Calculated properties

monoclinic Zn8Pd3 (C2/m) was studied in r²SCAN, where its worst-axis ρ_0λ equals 17.3 ×10⁻¹⁶ Ω m².
monoclinic SnY4TeSe2 (P2/m) was studied in r2SCAN+rVV10, where its reflectance (λ = 450 nm) equals 34 %, its reflectance (λ = 550 nm) equals 33 %, its reflectance (λ = 633 nm) equals 33 % and its reflectance (λ = 650 nm) equals 32 %.
Within GGA-PBEsol, tetragonal Ga3AlPt12 (P-42m) is found to have an electronic density of states near the Fermi level (within about 0.4 eV) of 0.529 states/eV per atom and a Pt3Al–Pt3Ga mixing energy (I4/mcm endmembers as reference) of -0.091 meV/atom.
orthorhombic Al4IrRh3 (Pmmm) was studied in r²SCAN, where its 4d orbital population per Rh atom (occupied states) equals 8.5, its occupied Rh 4d band centre relative to E_F equals -3.66 eV, its 5d orbital population per Ir atom (occupied states) equals 8.2, its occupied Ir 5d band centre relative to E_F equals -4.01 eV, its 3p orbital population per Al atom (occupied states) equals 2.1 and its occupied Al 3p band centre relative to E_F equals -5.09 eV.
Within r2SCAN+rVV10, La2Pd2Te (P4/mbm) is found to have a 5d orbital population per La atom (occupied states) of 2.1, an occupied La 5d band centre relative to E_F of -2.78 eV, a 4f orbital population per La atom (occupied states) of 0.2, an occupied La 4f band centre relative to E_F of -2.31 eV, a 4d orbital population per Pd atom (occupied states) of 9.2 and an occupied Pd 4d band centre relative to E_F of -3.41 eV.
Within a learned potential, in random cells that it relaxed and DFT didn't, tetragonal BeZnTe2 (I-42d) (pair: Be Zn) is found to have a MLIP ordering energy (MLIP-relaxed cells, no DFT relaxation) of 11 meV/atom.
trigonal RuCaCs2H6 (P-3m1) was studied in r²SCAN, where its E above hull equals 68 meV/atom, its atomization energy per atom equals 2.78 eV/atom and its crystal density equals 3.32 g/cm³.
Within r2SCAN with HSE06 band edges, lanthanum at the barium position in monoclinic ZnBa2Si2O7 (C2/c) (remark: further charges may be stable) is found to have a number of unpaired spins in charge state +1 of 0.00 and a number of unpaired spins in charge state 0 of 1.
Pnma FeB(110) on Fm-3m PbS(100) was studied in r2SCAN+rVV10, where its shortest interatomic distance across the interface equals 1.89 angstrom and its interfacial dipole equals 0.79 eV.
A sheet of In2Sb4Te9 (Cm) (2 layers) was studied in HLE17 (remark: doubtful), where its E_vac − E_VBM equals 6.39 eV.
Within HSE06 + SOC, p-type conduction in tetragonal SnZnP2 (P-4m2) is found to have a (PF/τ)_max (300 K) of 13 ×10¹⁰ W/(m K² s), a (PF/τ)_max (600 K) of 41 ×10¹⁰ W/(m K² s) and a (PF/τ)_max (900 K) of 76 ×10¹⁰ W/(m K² s).
Within r²SCAN, rhombohedral Al8Sc3Ca (R3m) is found to have an E_f of -0.46 eV/atom.
orthorhombic IrGd2O6 (P212121) (evaluated at temperature T = 600 K) was studied in r²SCAN, where its lattice thermal conductivity κ_L in the a direction equals 2.1 W/(m·K), its lattice thermal conductivity κ_l in the b direction equals 2.1 W/(m·K) and its lattice thermal conductivity κ_l in the c direction equals 1.9 W/(m·K).
tetragonal Al4CuIr3 (I4/mmm) (I4/mmm configuration, 50% heteroatomic pairs) was studied in r²SCAN, where its volume equals 13.4 A^3/atom.
Bi4CdO8 (P-1) was studied in r²SCAN, where its net spin moment equals 0.00 Bohr magnetons per atom.
Within HSE, interstitial H in YWB4 (Pbam) is found to have a (1+/0) defect level above the top of the valence band of 0.42 eV and a (1+/0) defect level below the bottom of the conduction band of 0.00 eV.
monoclinic Ga2Ag2SeS3 (C2) was studied in r²SCAN, where its VBM-referenced center of mass of the occupied Se 4p partial DOS equals -2.68 eV, its 3p orbital population per S atom (occupied states) equals 4.7 and its VBM-referenced center of mass of the occupied S 3p partial DOS equals -3.19 eV.
Conduction-band electrons in monoclinic Cu(C4H4N2)(SCN) (P21) was studied in r2SCAN + SOC (remark: The undoped crystal's own electrons and holes change the coefficient by 10 μV/K or more up to 10¹⁸ per cm³ at 900 K, and the second set's often at heavier doping and lower temperature too. Those values hang on the gap, and on giving electrons and holes the same relaxation time. r2SCAN usually makes a gap too narrow. HSE06 gives these bands a gap of 2.49 eV; The electrons are so heavy that they may hop rather than move in bands, which the calculation assumes), where its Seebeck coefficient at 900 K and a carrier concentration of 1e+19 cm⁻³ equals -610 uV/K, its Seebeck coefficient at 900 K and a carrier concentration of 1e+20 cm⁻³ equals -419 uV/K and its Seebeck coefficient at 900 K and a carrier concentration of 1e+21 cm⁻³ equals -217 uV/K.
Within r²SCAN, Mn3GaC (Pm-3m) is found to have a compression modulus of 115 GPa.
Within HSE, tetragonal Cd2Mg2S2TeSe (P4/mmm) is found to have a calculated bandgap energy of 0.00 eV.
Within r2SCAN+rVV10, hexagonal Pd2BiTe2 (P63/mmc) is found to have a 6s orbital population per Bi atom (occupied states) of 1.8, an occupied Bi 6s band centre relative to E_F of -11.18 eV, a 6p orbital population per Bi atom (occupied states) of 3.0, an occupied Bi 6p band centre relative to E_F of -3.60 eV, a 4d orbital population per Pd atom (occupied states) of 9.3 and an occupied Pd 4d band centre relative to E_F of -3.34 eV.
BeZn3S2Se2 (R3m) was studied in r2SCAN+rVV10 (remark: doubtful: it includes the strain energy of another functional's geometry), where its E_f equals -0.94 eV/atom.
DyTeI (Pmmn) was studied in r2SCAN+rVV10 shifted to the HSE06 gap, where its static refractive index n(0) equals 2.49, its ε_inf equals 6.22, its real part of the complex refractive index at 589 nm equals 2.77, its Δn(λ → ∞) equals 0.236, its optical birefringence at 589 nm equals 0.424 and its direct absorption onset at α = 1 μm⁻¹ equals 2.78 eV.
Within r2SCAN+U shifted to the HSE06 gap, triclinic V5Li6O12 (P1) is found to have a calculated absorption threshold measured from the band-gap energy of 0.21 eV, a direct absorption onset at α = 10 μm⁻¹ of 1.52 eV, a direct-transition absorption coefficient α(589 nm) of 19 per μm and a theoretical maximum power conversion efficiency of a 0.5 μm thick solar cell from direct absorption of 26.3 %.
Sr2Ti2Ta3Fe4Sb5S2 (I-4m2) was studied in r²SCAN, where its maximum local magnetic moment equals 0.93 μ_B, its volume magnetization μ_0M equals 0.00 T and its absolute value of the spin polarization at E_F equals 0.00 %.
orthorhombic Sn4Pd4Y3 (Immm) was studied in r²SCAN, where its unscreened intraband plasma energy equals 3.07 eV, its minimum unscreened plasma energy over polarizations equals 2.97 eV, its lowest plasmon energy equals 13.36 eV, its percentage of solar radiation absorbed by an opaque slab equals 50 %, its daylight transmission at 10 nm thickness equals 28 % and its energy width ΔE of the hyperbolic window equals 0.00 eV.
Within r2SCAN shifted to the HSE06 gap, monoclinic Y6C3SeS2 (C2/m) is found to have a calculated absorption threshold measured from the band-gap energy of 0.30 eV, a direct absorption onset at α = 10 μm⁻¹ of 1.07 eV, a direct-transition absorption coefficient α(589 nm) of 24 per μm and a theoretical maximum power conversion efficiency of a 0.5 μm thick solar cell from direct absorption of 9.1 %.
Within r²SCAN, trigonal ZrHfO (P3m1) (shear strain of +1.2% between the [0001] and [1-100] directions) is found to have an electron-phonon mass enhancement parameter λ of 0.349 and a conduction-electron mean free path at 300 K of 7.902 nm.
Within r²SCAN, tetragonal Pt2CaGe2 (P4/nmm) is found to have an Im ε_inter at ħω = 0.5 eV of 49, an Im ε_inter at ħω = 0.75 eV of 57, an Im ε_inter at ħω = 1 eV of 41, an Im ε_inter at ħω = 1.25 eV of 28, an Im ε_inter at ħω = 1.5 eV of 26 and an Im ε_inter at ħω = 2 eV of 12.
Within GGA-PBEsol, the (110) surface of Ca2Ti2SnO8 (C2/m) (5.3 Å film) is found to have an E_vac − E_VBM of 7.02 eV.
hexagonal AgBaAs (P63/mmc) was studied in r2SCAN + SOC (remark: The undoped crystal's own electrons and holes change the coefficient by 10 μV/K or more up to 10¹⁸ per cm³ at 600 K and up to 10¹⁹ at 900 K, and the second set's often at heavier doping and lower temperature too. Those values hang on the gap, and on giving electrons and holes the same relaxation time. r2SCAN usually makes a gap too narrow. HSE06 gives these bands a gap of 0.65 eV), where its σ_a/τ (undoped, 300 K) equals 0.00075 ×10¹⁸ per Ω m s, its σ_a/τ (undoped, 600 K) equals 0.12 ×10¹⁸ per Ω m s, its σ_a/τ (undoped, 900 K) equals 0.96 ×10¹⁸ per Ω m s, its σ_c/τ (undoped, 300 K) equals 0.00012 ×10¹⁸ per Ω m s, its σ_c/τ (undoped, 600 K) equals 0.022 ×10¹⁸ per Ω m s and its σ_c/τ (undoped, 900 K) equals 0.17 ×10¹⁸ per Ω m s.
trigonal AlAg8 (P-31m) (spin-orbit: if heavy) was studied in r²SCAN, where its phonon-limited resistivity at 300 K along the most conductive direction (r2SCAN, with any spin-orbit correction) equals 3.93 uOhm cm, its resistivity anisotropy ρ_max/ρ_min (r2SCAN, with any spin-orbit correction) equals 1.19, its phonon contribution to the resistivity at 77 K from Ziman's formula with the r2SCAN functional and any spin-orbit coupling (SOC) correction equals 0.81 uOhm cm, its r2SCAN phonon-limited temperature coefficient of resistivity α at 300 K with any correction for spin-orbit coupling equals 0.352 % per K, its electron Drude lifetime τ_D at T = 300 K from r2SCAN, with spin–orbit correction if any equals 18.1 fs and its Drude plasma energy at the r2SCAN level, with any correction for the spin-orbit interaction equals 7.82 eV.